CaAsPN4 (Cc) by PET-OMat-S (machine-learned potential) => volume of the conventional unit cell (Z = 4) 367.1 Å³
Br₂O₂TlY (P2₁/m) by r2SCAN+rVV10 => unit cell volume 280.4 Å³, number of atoms in the cell 12, volume per atom 23.37 Å³
CuO₂Pd (Pmna) by r2SCAN+U => volume of the unit cell 92.80 Å³, number of atoms in the cell 8, volume per atom 11.60 Å³
PdNi2In (P4/mmm) by DFT (r2SCAN) => unit cell volume 55.57 Å³, number of formula units Z 1
Br₃Sn (R-3) by r2SCAN+D3(BJ) => volume of the unit cell (hexagonal axes) 947.1 Å³, number of formula units Z 6
ordered Cd₀.₅Zn₀.₅S (P3m1) by DFT (PBEsol) => cell volume 87.28 Å³, number of atoms in the cell 4
Ba2InPO6 (Fm-3m) by DFT (PBEsol) => unit cell volume (Z = 4) 488.4 Å³
GdCr2B6 (Immm) by DFT (r2SCAN) => cell volume V (18 atoms) 165.1 Å³
AlGaIn₄Zr₆ (I4/mmm) by DFT (PBEsol) => unit cell volume 487.8 Å³, number of formula units Z 2, volume per atom 20.32 Å³
Ru2Si3 (Pbcn) by B3LYP => unit-cell volume 563.2 Å³, number of formula units Z 8
CoFe₃NiPd (Amm2) by DFT (LDA) => conventional cell volume 134.3 Å³, number of formula units Z 2
CdCu₂S₂Se₂Sn (C2) by DFT (r2SCAN) => unit cell volume (Z = 2) 365.0 Å³
MgMnTe₂ (R3m) by r2SCAN+rVV10 => unit cell volume (hexagonal axes, Z = 3) 386.4 Å³
CsAgCoF6 (P-1) by r2SCAN+U => volume of the conventional unit cell (18 atoms) 292.5 Å³
AgTe₂Tl (P4/nmm) by r2SCAN+rVV10 => unit cell volume (Z = 2) 235.0 Å³
Ag₅CaSi (P4/mmm) by DFT (PBEsol) => cell volume (7 atoms) 131.9 Å³, volume per atom 18.84 Å³
In4AlP4As (Imm2) by DFT (PBEsol) => cell volume 496.7 Å³, number of formula units Z 2, volume per atom 24.84 Å³
Ga2SeS (P-6m2) by r2SCAN+D4 => unit cell volume 184.9 Å³, number of formula units Z 2
Rb6O2ClBr (Cmmm) by DFT (r2SCAN) => volume of the unit cell 640.1 Å³, number of formula units Z 2, volume per atom 32.00 Å³
CaRb₂S₄Zn₂ (C2/m) by DFT (LDA) => conventional cell volume 418.7 Å³, number of formula units Z 2
CsKTe₂ (P-62m) by r2SCAN+rVV10 => unit cell volume 576.4 Å³, number of formula units Z 3
trirutile zinc antimonate by AM05 => cell volume V (Z = 2) 206.3 Å³
NaAuBr2 (Pmmn) by hybrid DFT (HSE06) => unit cell volume 254.1 Å³, number of atoms in the cell 8
La2Mn2O5 (Pbam) by SevenNet-0 (machine-learned potential) => cell volume V (Z = 2) 268.8 Å³, volume per atom 14.93 Å³
NiFeGaO4 (P4122) by DFT (r2SCAN) => volume of the unit cell 286.7 Å³, number of formula units Z 4
CsF₄Zn (C2/c) by DFT (r2SCAN) => cell volume 392.2 Å³, number of atoms in the cell 24, volume per atom 16.34 Å³
CdCuInMgSe₄ (Cm) by DFT (PBEsol) => unit-cell volume (Z = 2) 408.8 Å³, volume per atom 25.55 Å³
zinc-blende GaSb (F-43m) by DFT (PBEsol) => volume of the unit cell (8 atoms) 228.4 Å³, volume per atom 28.55 Å³
AlCu₂Ir (F-43m) by MACE-MPA-0 (machine-learned potential) => conventional cell volume 208.4 Å³, number of atoms in the cell 16
BaCa₃La₂ (P4/mmm) by r2SCAN+SOC => unit cell volume 267.1 Å³, number of formula units Z 1
Li2CaGeSe4 (I-42m) by AM05 => volume of the unit cell 364.6 Å³, number of formula units Z 2
Ag₂Bi₂O₂SSe (P4mm) by rVV10 => cell volume V 154.1 Å³, number of formula units Z 1